First-principles data

Within r²SCAN, CsNb2O6 (space group Fd-3m) is found to have an E$_{f}$ of -2.56 eV per atom.
Within HSE06, hexagonal Pt$_{2}$B (space group P6$_{3}$/mmc) is found to have an E$_{f}$ of -0.27 eV per atom.
Within rVV10, La5Ge3 (space group P63/mcm) is found to have an E$_{f}$ of -0.67 eV per atom.
tetragonal RuHf$_{2}$ (space group P4/mmm) was studied in LDA+SOC (remark: doubtful: it includes the strain energy of another functional's geometry), where its E$_{f}$ equals -0.50 eV per atom.